Simulation summary

According to DFT (r2SCAN), HoScB4 [Immm] has a phonon-limited resistivity at 300 K along the best direction in r2SCAN of 11.95 μΩ cm, a ratio of the highest to the lowest resistivity by direction in r2SCAN of 1.15, a phonon-limited resistivity at 77 K by Ziman's formula in r2SCAN of 0.75 μΩ cm, a rise of the phonon-limited resistivity with temperature at 300 K of 0.502 % per K, a Drude lifetime of the electrons at 300 K in r2SCAN of 14.0 fs and a plasma energy in r2SCAN of 5.28 eV.